| Compound | Space group | System | Functional | Proportion of the DMFT states at the poorer bandgap edge belonging to one kind of magnetic ion [%] |
|---|---|---|---|---|
| MnAlO$_{3}$ | P$\bar{1}$ | double counting: following, bands: pbesol, kelvin: 600 | PBEsol+DMFT at 600 K | 61 |